Q: What does PBEsol give for the Sc-W-Ni compound ScWNi in Imma, #74 (remark: doubtful)?
A: The avg. NN distance rNN is 2.674 Å and the lattice parameter c is 7.334 Å.